HSE gives GaSr2Br in #11 a theoretical band gap of 0.09 eV.

r²SCAN gives SnPt4Mg3 in #139 an interband ε2 (3 eV) of 14 and an interband ε2 (5 eV) of 6.4.

r²SCAN predicts that Ru4NbSc3 in #139 has a mean Bader basin volume (Sc) of 9.8 Å³, a mean Bader basin volume (Nb) of 13.8 Å³ and a mean Bader basin volume (Ru) of 21.4 Å³.

r²SCAN gives Fe2MoV3 in #123 a magnetisation of 0.23 T and a spin polarisation at Fermi level of 23 %.

r²SCAN gives CrSi in P213 a reflectance (450 nm) of 48 %, a reflectance (550 nm) of 48 %, a reflectance (633 nm) of 48 % and a reflectance (650 nm) of 48 %.

a dielectric-dependent hybrid + SOC gives the junction between β-Ga0.75Al1.25O3 and β-AlGaO3 (substrate: β-Al1.25In0.25Ga0.5O3(001)) (remark: this method failed a lab check: barrier for holes) a hole barrier from the first layer into the second of -0.102 eV.

r²SCAN predicts that La2OSeF2 in R-3m (at 600 K) has a frequency below which heat is carried (50%) of 63 cm-1 and a frequency below which heat is carried (90%) of 138 cm-1.

r2SCAN+U gives CrNaRb2F6 in #225 an other spins edge below the valence band top of 2.19 eV and an other spins edge above the conduction band bottom of 0.93 eV.

r²SCAN predicts that Pd5Y4Ca in #123 has a states at the Fermi level per eV per atom of its element (Ca 3d) of 0.44, a states at the Fermi level per eV per atom of its element (Y 4d) of 0.70 and a states at the Fermi level per eV per atom of its element (Pd 4d) of 0.16.

DFT-LDA gives Vac_Ga^{×} (next to 2 As and 2 Sb) in Ga6PAs2Sb3 in #8 (36 atoms per supercell) (remark: doubtful) a net spin moment of the cell of 0.000 μB and a largest spin moment on one atom of 0.000 μB.

N12 gives Cd2PbSe3 in #44 (remark: doubtful) a hole mass (harmonic mean over directions) of 0.594 m_e.

r2SCAN+rVV10 gives AlAuSe2 in #72 a rms displacement along one axis at 298 K (Au) of 0.136 Å, a rms displacement along one axis at 298 K (Al) of 0.116 Å and a rms displacement along one axis at 298 K (Se) of 0.117 Å.

HSE12s predicts that ScNd2NO3 in #107 has a largest spin moment on one atom of 2.862 μB.

GGA-PBEsol predicts that Zn2Pb3S5 in #166 has a formation energy of -0.50 eV per atom.

r²SCAN predicts that PuCrNa2Se4 in #10 has a formation energy of -1.39 eV per atom.

r²SCAN gives Pd5Fe in #65 a bulk modulus of 185 GPa.

r2SCAN + SOC predicts that Ga2BaI8 in #12 has a r2SCAN gap with the coupling of 2.10 eV.

r²SCAN gives Ca2TaWN5 in Cmc21 a refractive indices for light polarised (along a) of 2.864, a refractive indices for light polarised (along b) of 2.700 and a refractive indices for light polarised (along c) of 2.317.

HSEsol predicts that PaYO4 in #12 has a net magnetic moment of 0.00 μB per atom.

PET-MAD-S 1.6 (machine-learned potential) gives Nb2Mo2CN3 in P3m1 a formation energy of -0.70 eV per atom.

r²SCAN gives AuAgPdFe in #99 a mean Bader basin volume (Fe) of 10.9 Å³, a mean Bader basin volume (Pd) of 16.7 Å³, a mean Bader basin volume (Ag) of 15.9 Å³ and a mean Bader basin volume (Au) of 18.8 Å³.

HSE06 + SOC predicts that electrons as charge carriers in NaHF2 in #140 has a Seebeck coefficient at 300 K (doping 1e+18 per cm³) of -419 μV/K, a Seebeck coefficient at 300 K (doping 1e+19 per cm³) of -227 μV/K and a Seebeck coefficient at 300 K (doping 1e+20 per cm³) of -76 μV/K.

PET-OMAD-S (machine-learned potential) predicts that CuPd2Ca2 in #71 has a shear modulus (Hill average) of 30.54 GPa, a Young's modulus (Hill average) of 80.52 GPa, a Poisson's ratio (Hill average) of 0.318, a longitudinal speed of sound in a polycrystal of 4.395 km/s, a transverse speed of sound in a polycrystal of 2.269 km/s and an elastic Debye temperature of 278.8 K.

r²SCAN predicts that Zn2HgMgS4 in #121 has a theoretical band gap of 2.06 eV.

GGA-PBEsol predicts that AlIn2NAs2 in #156 (remark: without LO-TO splitting) has a highest zone-center phonon frequency of 498 cm⁻¹.

r2SCAN+rVV10 predicts that SiC (110) [F-43m] with a SrTiO3 (110) overlayer has a work of separation of 3.02 J/m², a shortest distance across of 1.67 Å and an interface dipole of -1.38 eV.

r²SCAN gives La5Sr4C18 in #123 a bulk modulus of 76 GPa.

r²SCAN gives TaHfMg in #67 an electrons outside the atoms per formula unit of 0.07.

r²SCAN predicts that MgGd2SiO6 in #14 has a net magnetic moment of 0.00 μB per atom.

r²SCAN gives Mg2CaSr3Ba2Si4O16 in #156 an elastic constant (C11) of 194 GPa, an elastic constant (C12) of 73.2 GPa, an elastic constant (C13) of 49.8 GPa, an elastic constant (C33) of 270 GPa, an elastic constant (C44) of 57.9 GPa and an elastic constant (C14) of -4.4 GPa.

r²SCAN predicts that scheelite-type HfGeO4 has a theoretical band gap of 5.00 eV.

r2SCAN+rVV10 predicts that NaH (100) with a PtSb (10-10) overlayer, coincidence cell 2 has a shortest distance across of 1.89 Å and an interface dipole of 1.14 eV.